Computed values

alpha-quartz silica (space group No. 154)
functional: DFT-PBEsol
volume of the unit cell: 116.1 Å³
number of atoms in the cell: 9
volume per atom: 12.90 Å³

Li2 S1 Se2 Si1 (space group No. 44)
functional: DFT-PBEsol
volume of the unit cell: 251.4 Å³
number of atoms in the cell: 12
volume per atom: 20.95 Å³

half-Heusler ScNiBi (space group No. 216)
functional: MACE-MPA-0 (machine-learned potential)
volume of the unit cell: 245.6 Å³
number of formula units Z: 4

Pb4 Sn1 Te5 (space group No. 71)
functional: GFN1-xTB (tight binding)
volume of the unit cell: 581.0 Å³
number of atoms in the cell: 20

RbNaZnTe2 (space group C2/c)
functional: DFT-PBEsol
volume of the unit cell (Z = 4): 694.1 Å³
volume per atom: 34.71 Å³

corundum-type titanium(III) oxide
functional: PET-OMat-S (machine-learned potential)
volume of the unit cell (hexagonal axes, 30 atoms): 317.6 Å³
volume per atom: 10.59 Å³

K4 Na2 O1 (space group No. 139)
functional: rev-vdW-DF2
volume of the unit cell: 599.8 Å³
number of formula units Z: 2

Ag1 Au1 I2 (space group No. 160)
functional: DFT-PBEsol
volume of the unit cell (hexagonal axes): 400.9 Å³
number of atoms in the cell: 12
volume per atom: 33.40 Å³